Simulation summary

Formula  Symmetry  System  Functional  Remark  Result
Al10O16Zn  R3m  zinc self-interstitial, at the allowed chemical potentials that minimize its formation energy  r2SCAN with HSE06 band edges  further charges may be stable  formation energy with Fermi level at valence band top (charge +2) -6.37 eV; formation energy with Fermi level at valence band top (charge 0) 5.91 eV
Al14Mg3O24  Cm  aluminum vacancy, 4b lattice site, (x, y, z) = (0.0, 0.25, 0.38), growth limit where this defect forms most easily  r2SCAN with HSE06 band edges  -  formation energy with Fermi level at valence band top (charge +1) 6.21 eV; formation energy with Fermi level at valence band top (charge -1) 7.42 eV; formation energy with Fermi level at valence band top (charge -2) 7.87 eV; formation energy with Fermi level at valence band top (charge -3) 10.99 eV
BiInSe3  Cmc21  selenium vacancy, Wyckoff position 4a at (0, 0.08, 0.34), chemical potentials most favourable to the defect  r2SCAN+rVV10 with HSE06 band edges  further charges may be stable  formation energy with Fermi level at valence band top (charge +2) -0.46 eV; formation energy with Fermi level at valence band top (charge 0) 1.47 eV
chalcopyrite AgAlS2  -  antisite aluminum on the sulfur sublattice, at the allowed chemical potentials that minimize its formation energy  r2SCAN with HSE06 band edges  further charges may be stable  formation energy with Fermi level at valence band top (charge +3) 1.90 eV; formation energy with Fermi level at valence band top (charge +2) 2.70 eV; formation energy with Fermi level at valence band top (charge +1) 3.52 eV; formation energy with Fermi level at valence band top (charge 0) 5.32 eV; formation energy with Fermi level at valence band top (charge -1) 7.61 eV; formation energy with Fermi level at valence band top (charge -2) 11.12 eV
Cd2K3O6Sb  C2/m  cadmium vacancy, at the allowed chemical potentials that minimize its formation energy  r2SCAN with HSE06 band edges  -  formation energy with Fermi level at valence band top (charge +1) 3.33 eV; formation energy with Fermi level at valence band top (charge -1) 4.63 eV; formation energy with Fermi level at valence band top (charge -2) 6.15 eV
corundum (Al2O3)  -  iron in an interstitial position, at the allowed chemical potentials that minimize its formation energy  r2SCAN with HSE06 band edges  further charges may be stable  formation energy with Fermi level at valence band top (charge +4) -5.16 eV; formation energy with Fermi level at valence band top (charge +3) -4.59 eV; formation energy with Fermi level at valence band top (charge +2) -2.51 eV; formation energy with Fermi level at valence band top (charge +1) 2.45 eV; formation energy with Fermi level at valence band top (charge 0) 8.98 eV; formation energy with Fermi level at valence band top (charge -1) 17.33 eV
Pb3ZrTi2O9  Cm  Ho on Pb's site, site 2a at 0 0 0, in the growth that favours it most  r2SCAN with HSE06 band edges  further charges may be stable  formation energy with Fermi level at valence band top (charge +1) -1.36 eV
BiTe2Tl  R-3m  hydrogen in an interstitial position, at the allowed chemical potentials that minimize its formation energy  r2SCAN+rVV10 with HSE06 band edges  -  formation energy with Fermi level at valence band top (charge +1) 1.34 eV; formation energy with Fermi level at valence band top (charge -1) 2.34 eV
BFN2Sr2  Pnma  oxygen-on-fluorine substitution, at the allowed chemical potentials that minimize its formation energy  r2SCAN with HSE06 band edges  further charges may be stable  formation energy with Fermi level at valence band top (charge 0) 2.05 eV; formation energy with Fermi level at valence band top (charge -1) 2.66 eV
orthorhombic Bi2Se3  Pnma  nitrogen-on-selenium substitution, Wyckoff position 4c at (0.22, 0.25, 0.3), growth conditions giving the defect its lowest formation energy  r2SCAN+rVV10 with HSE06 band edges  -  formation energy with Fermi level at valence band top (charge +3) 2.27 eV; formation energy with Fermi level at valence band top (charge +2) 2.39 eV; formation energy with Fermi level at valence band top (charge -1) 3.66 eV
TeZn  F-43m  tungsten in an interstitial position, at the allowed chemical potentials that minimize its formation energy  r2SCAN+rVV10 with HSE06 band edges  -  formation energy with Fermi level at valence band top (charge +3) 3.38 eV; formation energy with Fermi level at valence band top (charge +2) 3.60 eV; formation energy with Fermi level at valence band top (charge +1) 4.38 eV; formation energy with Fermi level at valence band top (charge 0) 5.72 eV; formation energy with Fermi level at valence band top (charge -1) 8.32 eV; formation energy with Fermi level at valence band top (charge -2) 10.64 eV
Ag6Mo10O33  P-1  neodymium-on-silver substitution, 2i site at (0.16, 0.48, 0.21), in equilibrium with the host's decomposition products  r2SCAN with HSE06 band edges  further charges may be stable  formation energy with Fermi level at valence band top (charge +2) -2.79 eV; formation energy with Fermi level at valence band top (charge +1) -0.67 eV
Zr3TiO8  I-42m  Ti on Zr's site, site 4d at 0 0.5 0.25, in the growth that favours it most  r2SCAN with HSE06 band edges  further charges may be stable  formation energy with Fermi level at valence band top (charge +3) -2.30 eV; formation energy with Fermi level at valence band top (charge +2) -1.48 eV; formation energy with Fermi level at valence band top (charge 0) 0.32 eV; formation energy with Fermi level at valence band top (charge -1) 4.57 eV
Ag2BeS4Sn  I-4  antisite silver on the tin sublattice, at the allowed chemical potentials that minimize its formation energy  r2SCAN with HSE06 band edges  -  formation energy with Fermi level at valence band top (charge -2) 4.32 eV; formation energy with Fermi level at valence band top (charge -3) 6.42 eV
chalcopyrite AlLiTe2  -  lithium self-interstitial, at the allowed chemical potentials that minimize its formation energy  r2SCAN+rVV10 with HSE06 band edges  further charges may be stable  formation energy with Fermi level at valence band top (charge +1) -0.82 eV
Ge3O4  P42/mbc  hydrogen in an interstitial position, at the allowed chemical potentials that minimize its formation energy  r2SCAN with HSE06 band edges  -  formation energy with Fermi level at valence band top (charge +1) -0.11 eV; formation energy with Fermi level at valence band top (charge 0) 2.23 eV; formation energy with Fermi level at valence band top (charge -1) 3.74 eV
K2NiF4-type Ba2O4Zr  -  nickel-on-zirconium substitution, at the allowed chemical potentials that minimize its formation energy  r2SCAN with HSE06 band edges  further charges may be stable  formation energy with Fermi level at valence band top (charge -1) 2.60 eV; formation energy with Fermi level at valence band top (charge -2) 4.76 eV; formation energy with Fermi level at valence band top (charge -3) 9.91 eV
HfP2S6  Fdd2  phosphorus vacancy, at the allowed chemical potentials that minimize its formation energy  r2SCAN+rVV10 with HSE06 band edges  -  formation energy with Fermi level at valence band top (charge +3) 1.76 eV; formation energy with Fermi level at valence band top (charge +2) 1.69 eV; formation energy with Fermi level at valence band top (charge +1) 0.80 eV; formation energy with Fermi level at valence band top (charge 0) 2.18 eV; formation energy with Fermi level at valence band top (charge -1) 3.89 eV
Mg2CdZn2Te5  I-4m2  Nd on Cd's site, in the growth that favours it most  r2SCAN+rVV10 with HSE06 band edges  -  formation energy with Fermi level at valence band top (charge +1) 0.37 eV; formation energy with Fermi level at valence band top (charge 0) 2.40 eV; formation energy with Fermi level at valence band top (charge -1) 4.61 eV; formation energy with Fermi level at valence band top (charge -2) 7.37 eV; formation energy with Fermi level at valence band top (charge -3) 9.94 eV
ordered W0.5Mo0.5Se2  Cmm2  tungsten vacancy, at the allowed chemical potentials that minimize its formation energy  r2SCAN+rVV10 with HSE06 band edges  -  formation energy with Fermi level at valence band top (charge -4) 7.92 eV
Ca4O9Ta2  P21/c  calcium self-interstitial, at the allowed chemical potentials that minimize its formation energy  r2SCAN with HSE06 band edges  further charges may be stable  formation energy with Fermi level at valence band top (charge +2) -3.96 eV
SrSn2Cl6·5H2O  C2/c  In on Sn's site, in equilibrium with the phases into which the crystal would decompose  r2SCAN+rVV10 with HSE06 band edges  -  formation energy with Fermi level at valence band top (charge +1) -1.06 eV; formation energy with Fermi level at valence band top (charge 0) 1.32 eV; formation energy with Fermi level at valence band top (charge -1) 3.24 eV
orthorhombic Ru2Si3  -  carbon-on-silicon substitution, Wyckoff position 8d at (0.13, 0.4, 0.4), chemical potential limit that minimizes the defect formation energy  r2SCAN with HSE06 band edges  -  formation energy with Fermi level at valence band top (charge +2) 4.17 eV; formation energy with Fermi level at valence band top (charge +1) 3.46 eV; formation energy with Fermi level at valence band top (charge 0) 3.35 eV; formation energy with Fermi level at valence band top (charge -1) 4.80 eV; formation energy with Fermi level at valence band top (charge -2) 5.69 eV; formation energy with Fermi level at valence band top (charge -3) 6.76 eV
tetragonal CaO4W  -  fluorine-on-oxygen substitution, at the allowed chemical potentials that minimize its formation energy  r2SCAN with HSE06 band edges  further charges may be stable  formation energy with Fermi level at valence band top (charge +1) -2.43 eV; formation energy with Fermi level at valence band top (charge 0) 1.70 eV
Bi4Ge3O12  I-43d  interstitial Ge, in the growth that favours it most  r2SCAN with HSE06 band edges  -  formation energy with Fermi level at valence band top (charge +4) -5.86 eV; formation energy with Fermi level at valence band top (charge +3) -3.21 eV; formation energy with Fermi level at valence band top (charge +2) -2.00 eV; formation energy with Fermi level at valence band top (charge +1) 0.97 eV; formation energy with Fermi level at valence band top (charge 0) 3.60 eV; formation energy with Fermi level at valence band top (charge -1) 7.46 eV
ordered GeSe0.75S0.25  P-1  fluorine-on-sulfur substitution, at the allowed chemical potentials that minimize its formation energy  r2SCAN+rVV10 with HSE06 band edges  -  formation energy with Fermi level at valence band top (charge +1) 0.59 eV; formation energy with Fermi level at valence band top (charge 0) 1.83 eV; formation energy with Fermi level at valence band top (charge -1) 2.54 eV
Ag2O3Te  P21/c  tellurium vacancy, μ_i fixed by the host's decomposition phases  r2SCAN with HSE06 band edges  further charges may be stable  formation energy with Fermi level at valence band top (charge +1) 2.76 eV; formation energy with Fermi level at valence band top (charge 0) 3.45 eV; formation energy with Fermi level at valence band top (charge -2) 6.10 eV; formation energy with Fermi level at valence band top (charge -3) 7.79 eV; formation energy with Fermi level at valence band top (charge -4) 9.86 eV
CaCuP  P63/mmc  sulfur-on-phosphorus substitution, at the allowed chemical potentials that minimize its formation energy  r2SCAN with HSE06 band edges  -  formation energy with Fermi level at valence band top (charge +1) 1.72 eV; formation energy with Fermi level at valence band top (charge 0) 2.10 eV
BaO3Sr2  Immm  erbium-on-strontium substitution, at the allowed chemical potentials that minimize its formation energy  r2SCAN with HSE06 band edges  -  formation energy with Fermi level at valence band top (charge +1) -2.99 eV; formation energy with Fermi level at valence band top (charge 0) 0.93 eV
La2MgTe5Zn  Cmc21  lithium-on-magnesium substitution, at the allowed chemical potentials that minimize its formation energy  r2SCAN+rVV10 with HSE06 band edges  -  formation energy with Fermi level at valence band top (charge 0) 0.74 eV; formation energy with Fermi level at valence band top (charge -1) 0.76 eV
AuI4NaO12  P1  fluorine-on-oxygen substitution, Wyckoff position 1a at (0.85, 0.34, 0.55), chemical potentials set by the host's decomposition phases  r2SCAN with HSE06 band edges  -  formation energy with Fermi level at valence band top (charge +1) -1.49 eV; formation energy with Fermi level at valence band top (charge 0) 1.11 eV; formation energy with Fermi level at valence band top (charge -1) 3.98 eV
Cu3Ga3Se2Te4  C2  fluorine-on-selenium substitution, Wyckoff position 2a at (0, 0.25, 0), chemical potentials most favourable to the defect  r2SCAN+rVV10 with HSE06 band edges  -  formation energy with Fermi level at valence band top (charge +1) 1.22 eV; formation energy with Fermi level at valence band top (charge 0) 2.23 eV; formation energy with Fermi level at valence band top (charge -1) 2.64 eV